We ran MACE-MPA-0 (machine-learned potential) on Bi2O6SbY6 (Fmmm, no. 69) and found that its cell volume (60 atoms) is 1217 Å³ and its volume per atom is 20.28 Å³.

We ran r2SCAN+D3(BJ) on CuS4Sb (C2/c, no. 15) and found that its unit-cell volume is 605.8 Å³ and its number of atoms in the cell is 24.

When Br2Cl10Cs2Hg5 (C2/m, no. 12) is calculated with DFT-r2SCAN, the cell volume V (Z = 2) is 1204 Å³.

When RuCo2CuAl4 (I4/mmm) is calculated with DFT-PBEsol, the cell volume (16 atoms) is 194.3 Å³.

We ran r2SCAN+rVV10 on BaRh2 (Fd-3m) and found that its cell volume is 478.8 Å³, its number of atoms in the cell is 24 and its volume per atom is 19.95 Å³.

We ran DFT-PBEsol on Hf3Co6B3Si2Ge (Fmm2) and found that its volume of the unit cell (Z = 4) is 691.4 Å³.

We ran DFT-r2SCAN on Cu2SeSiTe2 (Cmc2_1, no. 36) and found that its unit cell volume is 579.6 Å³, its number of formula units Z is 4 and its volume per atom is 24.15 Å³.

We ran DFT-r2SCAN on IrO4PtRaSe2 (C2, no. 5) and found that its unit cell volume is 346.9 Å³ and its number of formula units Z is 2.

We ran DFT-PBE on O2Sn (C222_1, no. 20) and found that its unit-cell volume is 564.7 Å³ and its number of atoms in the cell is 24.

When Ba2Cu2O5 (Pna21) is calculated with DFT-r2SCAN, the cell volume V is 608.0 Å³, the number of formula units Z is 4 and the volume per atom is 16.89 Å³.

We ran DFT-PBE on InO4P (Cmmm, no. 65) and found that its volume of the conventional unit cell is 123.9 Å³, its number of formula units Z is 2 and its volume per atom is 10.33 Å³.

We ran DFT-r2SCAN on Pd3Sb (Pmma, no. 51) and found that its volume of the conventional unit cell is 259.5 Å³ and its number of formula units Z is 4.

We ran r2SCAN+rVV10 on La2Li3P3 (R-3m, no. 166) and found that its unit cell volume (hexagonal axes) is 486.0 Å³, its number of atoms in the cell is 24 and its volume per atom is 20.25 Å³.

When MoSn3S4Se4 (Pm) is calculated with r2SCAN+rVV10, the unit-cell volume is 290.1 Å³, the number of atoms in the cell is 12 and the volume per atom is 24.18 Å³.

When OSe (C2, no. 5) is calculated with r2SCAN+rVV10, the unit cell volume is 217.2 Å³, the number of formula units Z is 6 and the volume per atom is 18.10 Å³.

When STi2 (P-3m1, no. 164) is calculated with GFN1-xTB (tight binding), the unit-cell volume (3 atoms) is 50.26 Å³.